CoFeRhO4 in P4_122
functional: r2SCAN+U
site moments (Co): -2.45 μB
site moments (Fe): 3.98 μB

WMoO6 in Amm2
functional: DFT-r2SCAN
electron Frohlich coupling: 1.87
electron polaron binding: 144 meV
hole Frohlich coupling: 3.58
hole polaron binding: 286 meV
mean longitudinal polar phonon: 77 meV